Simulation summary

Formula & Space group & System & Method & Remark & Net spin moment (charge -3) [μB] \\
\hline
monoclinic hafnium oxide & P21/c, #14 & Si substituting for Hf paired with Ti substituting for Hf & DFT-HSE06 & some electrons of Si_Hf–Ti_Hf(-3) may be the host's own; another spin is within 0.1 eV & 1 \\